CaMgTe2 in No. 123 / PET-OMAD-S (machine-learned potential) / cell volume (4 atoms): 114.3 Å³ / volume per atom: 28.57 Å³
LiVSeS2 in Cm / GGA-PBEsol (remark: doubtful: it relaxed to a cell whose proportions differ from the given one's by over 8%) / cell volume: 218.4 Å³ / number of formula units Z: 2
IrNaS2 in No. 166 / WC / cell volume (hexagonal axes, 12 atoms): 211.7 Å³
CuPbSr in No. 194 / GGA-PBEsol / cell volume (6 atoms): 159.7 Å³